Simulation summary

* Ta4Mo3 [I4/mmm, no. 139]: MS-PBEl average volume per atom 16.6 A^3/atom
* HfAuZn4 [P6/mmm, no. 191]: PET-MAD-S 1.6 (machine-learned potential) E_form -0.26 eV per atom
* Y3HfZn4 [P4/mmm, no. 123]: MACE-MPA-0 (machine-learned potential) (remark: without LO-TO splitting) maximum zone-center phonon frequency (no LO-TO splitting) 133 1/cm
* interface between Mo (110) and Al2O3 (11−20) (corundum type): r2SCAN+rVV10 (remark: this method failed a lab check: a work of adhesion's change between two substrates) W_sep 2.11 J/m2, effective work of adhesion min(W_sep, 2γ_metal) 2.11 J/m2, equilibrium contact angle 112 degrees
* Fe2TiO5 [Cmcm]: r2SCAN+U hydrostatic pressure coefficient of the energy gap 0.1 meV/GPa, calculated V(dE_g/dV) -0.01 eV, calculated dE_g^dir/d ln V 0.01 eV, slope of ln(magnetic moment) vs. ln(volume) 0.12, bulk modulus 188 GPa
* V3MoRu [C2/m, no. 12]: DFT (r2SCAN) shortest V–Ru bond length 2.57 Å, closest V–V contact distance 2.58 Å, shortest V–Mo bond length 2.59 Å
* half-Heusler HfPtSn: r2SCAN shifted to the HSE06 gap linear absorption coefficient (direct transitions, 589 nm) 0.00 per μm, theoretical maximum power conversion efficiency of a 0.5 μm thick solar cell from direct absorption 5.4 %
* Y2Cu2Si3 [Cmcm]: DFT (r2SCAN) real part of the dielectric function at 633 nm 6.9, ε2 at 633 nm 20
* 4H-tin disulfide [P63mc, no. 186], at 8 GPa: HSE06+D3(BJ) calculated smallest valence-to-conduction band gap at the same k-point 2.155 eV, median energy of optical excitations 6.484 eV; vs measured: SnS2 (CdI2 type (C6), P-3m1) at ambient pressure: smallest direct gap = 2.88 eV (direct transition, optical absorption)
* CsCl3 [Pnma, no. 62]: r2SCAN+rVV10 shifted to the HSE06 gap zero-frequency electronic refractive index 1.89, ε∞ 3.57, index of refraction at 589 nm 1.97, zero-frequency electronic birefringence Δn(0) 0.456, optical anisotropy Δn (589 nm) 0.555, Abbe number 14
* Zn2HgSe3 [P1], on the lattice of Zn2HgS3: EV93 calculated smallest valence-to-conduction band gap at the same k-point 1.187 eV
* CaAg2ZrF8 [I-4, no. 82]: DFT (r2SCAN) (remark: has imaginary modes) maximum imaginary frequency in the phonon spectrum (given as negative) -34 1/cm, highest phonon frequency ω_max 534 1/cm
* Cu2AuGa [Pmmn]: DFT (r2SCAN) ε″ (interband, 0.5 eV) 76, ε″ (interband, 0.75 eV) 37, ε″ (interband, 1 eV) 25, ε″ (interband, 1.25 eV) 17, ε″ (interband, 1.5 eV) 11, ε″ (interband, 2 eV) 8.4
* InPF6 [R-3m, no. 166]: DFT (r2SCAN) bulk elastic modulus 18 GPa
* CaB2C2 [I4/mcm, no. 140]: r2SCAN+SOC (remark: The undoped crystal's own electrons and holes change the coefficient by 10 μV/K or more up to 10¹⁸ per cm³ at 600 K and up to 10¹⁹ at 900 K, and the second set's often at heavier doping and lower temperature too. Those values hang on the gap, and on giving electrons and holes the same relaxation time. r2SCAN usually makes a gap too narrow. HSE06 gives these bands a gap of 0.98 eV) equilibrium electron-hole pair density of the undoped crystal at 600 K 1.9e+17 cm⁻³, equilibrium electron-hole pair density of the undoped crystal at 900 K 3.2e+18 cm⁻³
* TlCuO [I-4m2, no. 119]: DFT (r2SCAN) E_hull 16 meV atom⁻¹, cohesive energy (E_coh) 3.52 eV per atom, density ρ 8.28 g/cm³, DFT+SOC formation energy -0.538 eV per atom
* Mg6Ga5Sn [Cmmm, no. 65]: DFT (r2SCAN) CIE L* 88, color coordinate a* 3, b* coordinate in CIELAB colour space -2, chroma C* 4
* La2PtSi2 [C2/m, no. 12]: DFT (r2SCAN) PDOS(EF) of lanthanum 5d orbitals per eV per atom of La 0.65, PDOS(EF) of lanthanum 4f orbitals per eV per atom of La 0.060, PDOS(EF) of platinum 5d orbitals per eV per atom of Pt 0.16, PDOS(EF) of silicon 3p orbitals per eV per atom of Si 0.19
* Ti5Re24 [I-43m]: DFT (r2SCAN) absorption cross section per particle volume (C_abs/V) for a small sphere immersed in water, 400 to 700 nm 7.9 μm²/μm³, absorption cross section per particle volume (C_abs/V) for a small sphere immersed in water, 700 to 1350 nm 2.7 μm²/μm³
* β-HgS [F-43m], -0.5% uniaxial strain along [001]: PET-MAD-S 1.6+D3(BJ) (machine-learned potential) softest optical mode frequency at q = 0 (negative if unstable) 156.3 1/cm
* ZnBAlS4 [I-4, no. 82]: DFT (r2SCAN) softest optical mode frequency at q = 0 (negative if unstable) 125.5 1/cm, orientation-averaged phonon thermal conductivity at 300 K 14.38 W/(m·K), basal-plane (⊥ c) lattice thermal conductivity at T = 300 K 13.08 W/(m·K), lattice thermal conductivity parallel to c (300 K) 16.99 W/(m·K), mean phonon thermal conductivity κph at 300 K, excluding phonon-isotope scattering 14.75 W/(m·K)
* NiGaS2Cl [Cc, no. 9]: r2SCAN+rVV10 interlayer sliding barrier 0.35 meV Å⁻²
* C16H14FeN6S4 [P-1]: r2SCAN+rVV10 E_hull 221 meV atom⁻¹, cohesive energy (E_coh) 4.93 eV per atom, density ρ 1.63 g/cm³
* CuSbSe [Pnma, no. 62]: hybrid DFT (HSE06) calculated energy gap 0.33 eV